Simulation summary

Formula, Space group, Method, Result
SrLu2HfO6, R-3, DFT (r2SCAN), "unit cell volume (hexagonal axes, Z = 3) 447.5 Å³"
hexagonal Ba3Ca4H12BrCl, "P-6, #174", DFT (r2SCAN), cell volume (Z = 1) 340.0 Å³
rhombohedral Ca5Pb3Zr8O24, "R3, #146", DFT (r2SCAN), cell volume (hexagonal axes) 1639 Å³; number of formula units Z 3; volume per atom 13.66 Å³
TiNiSi2, P4/mmm, DFT (r2SCAN), unit cell volume (Z = 1) 50.12 Å³
orthorhombic Au3Ag4, "Immm, #71", SOGGA, volume of the conventional unit cell (Z = 2) 230.9 Å³
CaTi2Pt2, I4/mmm, DFT (r2SCAN), unit cell volume (10 atoms) 200.8 Å³
monoclinic ordered Hf1.5Zr1.5GaO, "Cm, #8", SOGGA, cell volume V 321.7 Å³; number of atoms in the cell 20; volume per atom 16.09 Å³
tetragonal PbCaTi2O6, "P4/mmm, #123", DFT (LDA), unit-cell volume (10 atoms) 114.0 Å³; volume per atom 11.40 Å³
cubic SrCrAmNbO6, "F-43m, #216", r2SCAN+U, cell volume V 492.4 Å³; number of atoms in the cell 40
triclinic C2S7Cl6, "P-1, #2", r2SCAN+rVV10, unit cell volume 740.4 Å³; number of atoms in the cell 30; volume per atom 24.68 Å³
Heusler TaNi2Al, -, DFT (PBEsol), unit cell volume (Z = 4) 207.5 Å³
rock-salt LaN, Fm-3m, DFT (r2SCAN), unit-cell volume 149.3 Å³; number of formula units Z 4
hexagonal CaMgCdS3, "P-62m, #189", DFT (PBE), conventional cell volume 277.0 Å³; number of atoms in the cell 12; volume per atom 23.08 Å³
cubic Rb2UBr6, "Fm-3m, #225", PET-OMat-S (machine-learned potential), cell volume 1421 Å³; number of formula units Z 4
CuAl4Sb3Te2, I-4m2, DFT (r2SCAN), unit cell volume (20 atoms) 572.8 Å³; volume per atom 28.64 Å³
rhombohedral Ga7P2As5, "R3m, #160", DFT (LDA), "volume of the conventional unit cell (hexagonal axes, Z = 3) 909.4 Å³; volume per atom 21.65 Å³"